Calculated properties

ordered PtSe0.5S1.5 (C2/m), temperature: 300 K
functional: r2SCAN+rVV10
median speed (heat carriers along the worst direction): 0.97 km/s
median lifetime (heat carriers along the worst direction): 100 ps

Ca2Ge3O8 (C2/m)
functional: DFT-r2SCAN
static dielectric constant: 10.2

Na3AgSe2 (Ibam)
functional: DFT-r2SCAN
formation energy: -1.00 eV/atom

HfH2Se2 (P-1), neutral H vacancy (V_H), 35-site supercell
functional: DFT-HSE06
calculated widest gap near the Fermi level: 1.280 eV
calculated gap between filled and empty levels: 0.000 eV

K3Nb3Si2O13 (P-62c)
functional: DFT-HSE06
calculated band gap: 3.71 eV

NiCu3 (P6_3/mmc)
functional: DFT-r2SCAN
interband ε2 (3 eV): 9.9
interband ε2 (5 eV): 6.9

Y2OS2 (P2_1/c)
functional: DFT-r2SCAN
field gradient Vzz (O): -0.99 ×10²¹ V/m²
field gradient's asymmetry (O): 0.46
quadrupole coupling size (O): 0.611 MHz
highest NQR line (O): 0.176 MHz

Zn2Mn(PO4)2 (P21/c)
functional: r2SCAN+U
volume: 12.7 Å³/atom

CsInBiH (P3m1)
functional: DFT-PBEsol
remark: without LO-TO splitting
highest zone-center phonon frequency: 1393 cm-1

C10H8F3NO3S (P21)
functional: r2SCAN+rVV10
energy above hull: 323 meV/atom
cohesive energy: 4.88 eV/atom
density: 1.78 g/cm³

RbLiMnSe2 (I-4m2)
functional: DFT-HSE06
calculated band gap: 3.14 eV

CoFe3S4 (P-42m), double counting: fixed, bands: r2scan, kelvin: 600, wavelength: 5000
functional: r2SCAN+DMFT at 600 K with no U on the anions and a fixed double counting
remark: as a metal, which may be false
paramagnet's gap in DMFT's optics: 0.0 eV
reflectance at 5000 nm by DMFT: 64 %
absorption coefficient at 5000 nm by DMFT: 17.4 per μm
weight of the conductivity under 0.5 eV by DMFT, as a share of the bands': 99 %
solar absorptance of a flat surface by DMFT: 52 %
daylight transmittance of a metal's 10 nm film by DMFT: 52 %

Nd3CuSiS7 (P6_3)
functional: DFT-HSE06
remark: 4f levels left out
calculated band gap: 2.53 eV

Y3AlVS7 (P6_3)
functional: DFT-r2SCAN
energy above hull: 0.0 meV/atom
cohesive energy: 5.45 eV/atom
density: 3.82 g/cm³

NaLuCl4 (Pbcn)
functional: r2SCAN+rVV10
electrons per atom (filled shells, Lu 5d): 1.7
electrons per atom (filled shells, Lu 4f): 14
band centre from the valence band top (filled shells, Lu 4f): -2.64 eV
electrons per atom (filled shells, Cl 3p): 5.5
band centre from the valence band top (filled shells, Cl 3p): -1.31 eV

Pd3Si (I-4)
functional: DFT-r2SCAN
mean interband ε2 from 800 to 2500 nm: 40